r2SCAN+rVV10 predicts that ClCuI2 (P2_1/m, no. 11) has an E_hull of 68 meV/atom, a cohesive energy per atom of 2.38 eV per atom, a volumetric mass density of 4.99 g/cm3 and a formation energy with SOC of -0.295 eV per atom.
r2SCAN+rVV10 gives Bi2Br2SeTe (P3m1, no. 156) an E_hull of 9 meV/atom, a cohesive energy per atom of 2.79 eV per atom, a volumetric mass density of 6.51 g/cm3 and a formation energy with SOC of -0.497 eV per atom.
r2SCAN+rVV10 predicts that Li4Y3ScTe8 (lithium yttrium scandium telluride) (R-3m, no. 166) has an E_hull of 10 meV/atom, a cohesive energy per atom of 4.22 eV per atom, a volumetric mass density of 5.08 g/cm3 and a formation energy with SOC of -1.480 eV per atom.
r2SCAN+U predicts that Na2VF6 (C2/m) has an E_hull of 19 meV/atom and a volumetric mass density of 3.10 g/cm3.